Calculated properties

Tl (No. 229) by DFT (PBEsol) → unit cell volume 57.18 Å³, number of atoms in the cell 2
Li2ZrTeO6 (R3) by PBE0 → unit cell volume (hexagonal axes) 319.5 Å³, number of atoms in the cell 30, volume per atom 10.65 Å³
zinc-blende GaN (F-43m) by HSE06+D3 → unit cell volume (8 atoms) 89.04 Å³
tantalum tungsten nitride Ta₃W₅N₈ (No. 12) by r2SCAN meta-GGA → unit-cell volume 329.3 Å³, number of atoms in the cell 32, volume per atom 10.29 Å³
calcium copper hafnium sulfide Ca₂Cu₂HfS₅ (No. 12) by r²SCAN+rVV10 → conventional cell volume (Z = 2) 378.8 Å³
copper aluminum phosphide Cu₄AlP₂ (No. 156) by r²SCAN+rVV10 → volume of the conventional unit cell (7 atoms) 99.96 Å³
lead manganese iodide Pb₂MnI₆ (No. 162) by DFT-LDA → cell volume (Z = 1) 331.7 Å³
zirconium platinum bismuth antimonide Zr₆PtBiSb (No. 174) by OFR2 → unit cell volume 197.6 Å³, number of formula units Z 1
rock salt LiCl by revPBE+D3 → cell volume 125.5 Å³, number of formula units Z 4
ordered Hf₀.₅Ti₀.₅Si₂ (No. 22) by DFT (PBE) → unit cell volume (24 atoms) 366.3 Å³
Ag2CuAsTe4 (I-4) by r2SCAN meta-GGA → volume of the unit cell (Z = 2) 475.4 Å³
La-Pt-Au-Cd compound LaPtAuCd₂ (No. 129) by DFT (PBEsol) → cell volume 220.7 Å³, number of formula units Z 2